DFT results

rock-salt MgO(100)/rutile IrO2(110) interface by r2SCAN+rVV10 (remark: this method missed its lab check) -> out-of-plane static dielectric constant of the film 9.84
zircon-type ZrSiO4(110)/bcc Nb(110) interface by r2SCAN+rVV10 (remark: this method missed its lab check) -> out-of-plane static dielectric constant of the film 12.4
Pbam PbZrO3(001), distorted by relaxation, on Fm-3m Cu(100) by r2SCAN+rVV10 (remark: it rests on a soft mode; this method missed its lab check) -> out-of-plane static dielectric constant of the film 89.0
ferroelectric orthorhombic HfO2(100)/δ-NbN(100) interface by r2SCAN+rVV10 (remark: this method missed its lab check) -> out-of-plane static dielectric constant of the film 18.6